Simulation summary

Formula, Space group, Functional, Result
SnInNb6, Pm-3, MACE-MPA-0 (machine-learned potential), unit cell volume 152.3 Å³; number of formula units Z 1; volume per atom 19.03 Å³
m-ZrO2, -, PET-OMat-S (machine-learned potential), unit cell volume 144.4 Å³; number of formula units Z 4
KPdF3, Pm-3m, r2SCAN, unit cell volume 76.08 Å³; number of formula units Z 1
CrNb7, I4/mmm, r2SCAN, unit cell volume (Z = 2) 274.8 Å³
AgNiSn, F-43m, LDA, unit cell volume (Z = 4) 207.4 Å³
KScRu2O6, Amm2, SevenNet-0 (machine-learned potential), unit cell volume 250.8 Å³; number of atoms in the cell 20; volume per atom 12.54 Å³
Pb3Ca, Pm-3m, PBEsol, unit cell volume (Z = 1) 115.2 Å³; volume per atom 28.80 Å³
AuPtCa2, Amm2, r2SCAN, unit cell volume (8 atoms) 191.4 Å³